Compound; Symmetry; Case; Theory; Remark; Result; experimental value
strontium acetylide; P4₂/mnm, no. 136; -; rev-vdW-DF2; -; min. optical phonon freq. at Γ (imag. as negative) -81.20 cm^-1; -
ruthenium tetraoxide; C2/c, no. 15; external pressure of 6 GPa; r²SCAN+D3(BJ); -; min. optical phonon freq. at Γ (imag. as negative) 80.31 cm^-1; -
LaYCuZn; F4̄3m, no. 216; -; PET-OMat-S (machine-learned potential); -; min. optical phonon freq. at Γ (imag. as negative) 74.60 cm^-1; -
In2SnS; I-42d; -1.5% biaxial strain in the (001) plane; DFT (LDA); -; min. optical phonon freq. at Γ (imag. as negative) 36.76 cm^-1; -
Au₂MgZnAs₂; P4̄m2, no. 115; -; HSE12s; -; min. optical phonon freq. at Γ (imag. as negative) -43.80 cm^-1; -
CaZn; Cmcm, no. 63; -; DFT-r2SCAN; -; min. optical phonon freq. at Γ (imag. as negative) 110.6 cm^-1; -
rock-salt baria; Fm3̄m, no. 225; under biaxial strain of +0.5% in the (001) plane; PET-OMat-S (machine-learned potential); -; min. optical phonon freq. at Γ (imag. as negative) 78.18 cm^-1; -
NbMoSi₄; C2/m, no. 12; external pressure of 3 GPa; DFT-PBEsol; -; min. optical phonon freq. at Γ (imag. as negative) 199.8 cm^-1; -
dititanium nitride; P3̄m1, no. 164; constrained to the Hf₂N lattice; MACE-MPA-0 (machine-learned potential); -; min. optical phonon freq. at Γ (imag. as negative) 129.5 cm^-1; -
VRuNiAu; Pmmm; on the lattice of VRuPtAu; PET-OMat-S (machine-learned potential); -; min. optical phonon freq. at Γ (imag. as negative) -114.8 cm^-1; -
Zr₃Sc₂Zn; P4/mmm, no. 123; -; DFT-PBEsol; -; min. optical phonon freq. at Γ (imag. as negative) 70.99 cm^-1; -
La2Ge2Se; R-3m; at 2 GPa; DFT-r2SCAN; -; min. optical phonon freq. at Γ (imag. as negative) 93.50 cm^-1; -
Ni4InGe3; Im-3m; -; DFT-PBEsol; -; min. optical phonon freq. at Γ (imag. as negative) -48.07 cm^-1; -
TaMoSe₂Te₂; P3m1, no. 156; -; rVV10; -; min. optical phonon freq. at Γ (imag. as negative) 18.69 cm^-1; -
LiCuSe; P6̄m2, no. 187; -; SevenNet-l3i5 (machine-learned potential); -; min. optical phonon freq. at Γ (imag. as negative) 52.94 cm^-1; -
K₄TeSe; P4/mmm, no. 123; constrained to the Rb₄TeSe lattice; HISS+SOC; -; min. optical phonon freq. at Γ (imag. as negative) 51.05 cm^-1; -
In4NAs3; P3m1; at 1.5 GPa; DFT-PBEsol; -; min. optical phonon freq. at Γ (imag. as negative) 29.23 cm^-1; -
Hg₃ZnTe₄; I4̄2m, no. 121; -; GAM; -; min. optical phonon freq. at Γ (imag. as negative) 21.52 cm^-1; -
PtAg₃; Pm3̄m, no. 221; -; DFT-r2SCAN; -; min. optical phonon freq. at Γ (imag. as negative) 110.7 cm^-1; -
Cd₂SiS₄; I4̄2m, no. 121; uniaxial strain ε = +2% along [100]; DFT-PBEsol; -; "min. optical phonon freq. at Γ (imag. as negative) 62.77 cm^-1; average high-frequency dielectric constant 5.496; n∞ (orientational average) 2.344"; -
L12 Pt₃Ni; -; shear strain of +2.25% between the [110] and [001] directions; DFT-PBEsol; -; min. optical phonon freq. at Γ (imag. as negative) 119.8 cm^-1; -
CuPt-ordered Ga2AsP; R3m; -; DFT-r2SCAN; -; "min. optical phonon freq. at Γ (imag. as negative) 73.93 cm^-1; κl,avg (300 K) 42.14 W/m·K; κph(300 K) perpendicular to the c axis 43.42 W/m·K; lattice thermal conductivity κL along c at 300 K 39.58 W/m·K; orientation-averaged phonon thermal conductivity at 300 K for isotopically pure material 43.39 W/m·K"; GaP0.5As0.5 (alloy, F-43m): thermal conductivity = 0.14 W/(cm K) (polycrystal, 273 K, Te-, Se- or Si-doped, n = 2-4e18 cm-3)
zircon-type scandium orthovanadate; I4₁/amd, no. 141; external pressure of 2 GPa; HISS; -; min. optical phonon freq. at Γ (imag. as negative) 112.3 cm^-1; -
CdZn₂WAs₄; I4̄2m, no. 121; constrained to the MgZn₂WAs₄ lattice; DFT-PBEsol; -; min. optical phonon freq. at Γ (imag. as negative) 38.61 cm^-1; -
A15 V₃Au; Pm3̄n, no. 223; under biaxial strain of +2.4% in the (001) plane; DFT (LDA); -; min. optical phonon freq. at Γ (imag. as negative) 65.86 cm^-1; -
CdLa₃O; Pm3̄m, no. 221; -; HSE12s; -; min. optical phonon freq. at Γ (imag. as negative) 77.09 cm^-1; -
beta1-Cu₃Al; Fm3̄m, no. 225; +2% strain along [001], no Poisson relaxation; PET-OMAD-S (machine-learned potential); -; min. optical phonon freq. at Γ (imag. as negative) 143.5 cm^-1; -
NbCoPdSi2; I-4m2; -; PET-OMat-S (machine-learned potential); -; min. optical phonon freq. at Γ (imag. as negative) 116.0 cm^-1; -
Cs₂GeCl₅Br; I4mm, no. 107; uniaxial strain ε = -0.8% along [110]; DFT-PBEsol; -; min. optical phonon freq. at Γ (imag. as negative) 44.70 cm^-1; -
MgZn₃Hg₂S₂Se₄; Cm, no. 8; -; PET-OMat-S+D3(BJ) (machine-learned potential); -; min. optical phonon freq. at Γ (imag. as negative) 18.28 cm^-1; -
HfNbWC₃; P3m1, no. 156; -; DFT-PBEsol; -; min. optical phonon freq. at Γ (imag. as negative) 100.8 cm^-1; -
carbon diselenide; Cmce, no. 64; external pressure of 3 GPa; rVV10; doubtful: two programs disagree under rVV10; min. optical phonon freq. at Γ (imag. as negative) 50.46 cm^-1; -